Calculated properties

Compound, Space group, System, Functional, Remark, Result
BaErCuSe3, "Cmcm, orthorhombic", -, r²SCAN, 4f levels left out, constant-volume temperature coefficient of the bandgap at 300 K -0.23 meV/K; constant-volume zero-point band-gap renormalisation -76 meV; explicit electron-phonon contribution to the Eg shift at 300 K (zero-point plus thermal) -122 meV
(0 1 0) V2Ti2O7 surface, "C2/m, monoclinic", d_slab = 8.6 Å, r²SCAN, -, surface energy per unit area 1.15 J/m2
Ca2Ga2Se2S3, P-3m1, -, HSE06+D3, -, "calculated smallest direct band-gap energy Eg,dir 1.98 eV; calculated band gap in the presence of spin-orbit coupling 1.94 eV; mass per unit volume 3.76 g/cm^3; E_hull (compound itself excluded from the hull) 41 meV per atom"
TlVO2F2, P21/m, -, HSE, -, calculated energy gap 2.82 eV
SnGeSi3, "C2/m, monoclinic", -, r²SCAN, -, formation energy per atom 0.08 eV atom⁻¹
Sr2HfS4, "I4/mmm, tetragonal", in the unit cell of Ba2HfS4, r²SCAN, -, onset energy of strong light absorption (abs. coeff. 10/μm) 2.544 eV; optical reflectance for 589 nm light 23.92 %; index of refraction at 589 nm 2.908; 589 nm extinction coefficient 0.124; index of refraction at 193 nm 2.111; 193 nm extinction coefficient 1.457
V6CoPd, Pm-3, -, r²SCAN, -, interband contribution to ε2 at 3 eV 17; interband contribution to ε2 at 5 eV 9.1
Sr2MgCu4Ga3, P-4m2, -, r²SCAN, -, mean atomic volume 19.4 Å^3/atom